Computed values

Cr$_{2}$Be$_{3}$Si (space group Cmcm) (no spin) was studied in r²SCAN, where its formation energy equals -0.17 eV per atom. Within r²SCAN+U, KNiF$_{4}$ (space group Cmcm) is found to have a formation energy of -2.33 eV per atom. NaFeS2O8 (space group P-3m1) was studied in PBE+U, where its formation energy equals -1.92 eV per atom. Within r²SCAN, Li$_{6}$Cu$_{8}$Zn$_{15}$ (space group R$\bar{3}$m) is found to have a formation energy of -0.16 eV per atom. Pt$_{3}$In$_{2}$ (space group P6$_{3}$/mmc) was studied in r²SCAN, where its formation energy equals -0.58 eV per atom. BaPb$_{4}$WO$_{8}$ (space group F$\bar{4}$3m) was studied in r²SCAN, where its formation energy equals -1.87 eV per atom. Within r²SCAN+rVV10, DySCl (space group Pmmn) is found to have a formation energy of -2.55 eV per atom. Within r²SCAN+rVV10, Cd$_{3}$Te$_{4}$ (space group R$\bar{3}$m) is found to have a formation energy of -0.26 eV per atom.